Q: What does r²SCAN give for RuNiMg₂As₂ [Ibam]?
A: The absorption of a small sphere in water (400 to 700 nm) is 14 μm²/μm³ and the absorption of a small sphere in water (700 to 1350 nm) is 9.7 μm²/μm³.

Task: estimate the r²SCAN result for AlZrPd₂ [R3̄m].
Answer: calculated band gap 0.0 eV
In experiments on AlZrPd2 (Heusler, Fm-3m), the band gap is 0 eV (a metal, no gap).

Q: What does r²SCAN give for W₂HoKO₈ [C2/c] (remark: 4f levels left out)?
A: The energy above hull is 0.0 meV/atom, the density is 7.43 g/cm³ and the formation energy with spin-orbit coupling is -2.771 eV/atom.

Q: What does optB88-vdW give for Sn₂CdPbTe₄ [Pmmm]?
A: The energy of formation is -0.3 eV/atom.